First-principles data

Crystal	Symmetry	Theory	Unit cell volume [Å³]	Number of atoms in the cell	Volume per atom [Å³]
Zn2GeSiN4	No. 4	PBEsol	172.6	16	10.79